We ran DFT (r2SCAN) on monoclinic YAg2O4 [C2/c] and found that its hole mass (at 19° from c) is 4.0 m_e, its hole mass (at 19° from the normal to the bc plane) is 11 m_e and its hole mass (along b) is 27 m_e.
We ran r2SCAN + spin-orbit coupling on electrons in PdV2O6 [C2/c] (remark: The undoped crystal's own electrons and holes change the coefficient by 10 μV/K or more up to 10¹⁸ per cm³ at 600 K and up to 10¹⁹ at 900 K, and the second set's often at heavier doping and lower temperature too. Those values, of which some even have their sign reversed, hang on the gap, and on giving electrons and holes the same relaxation time. r2SCAN usually makes a gap too narrow. HSE06 gives these bands a gap of 1.99 eV) and found that its Seebeck coefficient at 600 K (doping 1e+18 per cm³) is -623 μV/K, its Seebeck coefficient at 600 K (doping 1e+19 per cm³) is -520 μV/K, its Seebeck coefficient at 600 K (doping 1e+20 per cm³) is -326 μV/K and its Seebeck coefficient at 600 K (doping 1e+21 per cm³) is -145 μV/K.
We ran r2SCAN+rVV10 on tetragonal PbO (-3% strain applied along the [001] axis) (remark: doubtful: the pseudopotential, basis or grid may have caused an error) and found that its energy relative to the unstrained cell is 1.556 meV/atom and its uniaxial stress, positive in tension is -0.610 GPa.
We ran DFT (r2SCAN) on hexagonal Co6Sn5B2 [P-62m] and found that its mean Bader charge (Co) is -0.26 e, its mean Bader charge (Sn) is 0.42 e and its mean Bader charge (B) is -0.26 e.